DFT results

tetragonal WSi₂
functional: r2SCAN+SOC
remark: The undoped crystal's own electrons and holes change the coefficient by 10 μV/K or more up to 10²⁰ per cm³ at 300 K, up to 10²¹ at 600 K and up to 10²¹ at 900 K, and the second set's often at heavier doping and lower temperature too. Those values, of which some even have their sign reversed, hang on the overlap, and on giving electrons and holes the same relaxation time. HSE06 gives these bands no gap
undoped Seebeck coefficient (300 K): -1 μV/K
undoped Seebeck coefficient (600 K): -1 μV/K
undoped Seebeck coefficient (900 K): 0 μV/K

P-Cu₂WS₄
functional: r2SCAN+SOC
undoped Seebeck coefficient (a, 900 K): 192 μV/K
undoped Seebeck coefficient (c, 900 K): -261 μV/K

orthorhombic Sr₃Al₂Si₂ (Immm)
functional: HSE06+SOC
undoped Seebeck coefficient (c, 300 K): -12 μV/K
undoped Seebeck coefficient (c, 600 K): -27 μV/K
undoped Seebeck coefficient (c, 900 K): -43 μV/K

trigonal CaZn₂P₂ (P-3m1)
functional: r2SCAN+SOC
remark: The undoped crystal's own electrons and holes change the coefficient by 10 μV/K or more up to 10¹⁸ per cm³ at 900 K, and the second set's often at heavier doping and lower temperature too. Those values hang on the gap, and on giving electrons and holes the same relaxation time. r2SCAN usually makes a gap too narrow. HSE06 gives these bands a gap of 1.51 eV
undoped Seebeck coefficient (600 K): -148 μV/K
undoped Seebeck coefficient (900 K): -114 μV/K